Calculated properties

CuIn₃P₂Te₂ (P-4m2), Cu on the In site, site 1d at 0 0 0.5 by HSE (remark: further charges may be stable) -> (0/-) defect level above the top of the valence band 0.04 eV, (0/-) defect level below the bottom of the conduction band 0.76 eV, (-/2-) defect level above the top of the valence band 0.17 eV, (-/2-) defect level below the bottom of the conduction band 0.63 eV
WOBr4 (I4), Se on Br's site by r²SCAN+rVV10 with HSE06 band edges (remark: further charges may be stable) -> (3+/+) defect level above the top of the valence band 0.46 eV, (3+/+) defect level below the bottom of the conduction band 1.34 eV, (+/0) defect level above the top of the valence band 1.14 eV, (+/0) defect level below the bottom of the conduction band 0.66 eV, (0/-) defect level above the top of the valence band 1.19 eV, (0/-) defect level below the bottom of the conduction band 0.62 eV
Sn₂O(CN₂) (Pccn), O self-interstitial by r²SCAN with HSE06 band edges (remark: further charges may be stable) -> (0/2-) defect level above the top of the valence band 0.74 eV, (0/2-) defect level below the bottom of the conduction band 1.26 eV
Sr₄SbAsO (I4mm), Sr-site Ni, site 4b at 0 0.5 0.16 by HSE -> (0/-) defect level above the top of the valence band 0.37 eV, (0/-) defect level below the bottom of the conduction band 1.37 eV
AgZn₂InTe₄ (I-42m), In-site Sn by r²SCAN+rVV10 with HSE06 band edges -> (+/0) defect level above the top of the valence band 0.99 eV, (+/0) defect level below the bottom of the conduction band 0.54 eV, (0/-) defect level above the top of the valence band 1.33 eV, (0/-) defect level below the bottom of the conduction band 0.20 eV
ordered Mg₀.₂₅Zn₀.₇₅O (Pmn2₁), O vacancy, site 2a at 0 0.17 0.62 by HSE (remark: further charges may be stable) -> (2+/0) defect level above the top of the valence band 1.96 eV, (2+/0) defect level below the bottom of the conduction band 1.24 eV
Ca₂TiO₄ (Pnma), Ti self-interstitial by DD-RSH-CAM (remark: further charges may be stable) -> (+/0) defect level above the top of the valence band 6.42 eV, (+/0) defect level below the bottom of the conduction band 1.23 eV
ZnCN₂ (I-42d), Zn-site Li by DD-RSH-CAM (remark: further charges may be stable) -> (2+/+) defect level above the top of the valence band 0.57 eV, (2+/+) defect level below the bottom of the conduction band 5.72 eV, (+/0) defect level above the top of the valence band 1.33 eV, (+/0) defect level below the bottom of the conduction band 4.96 eV, (0/-) defect level above the top of the valence band 1.50 eV, (0/-) defect level below the bottom of the conduction band 4.79 eV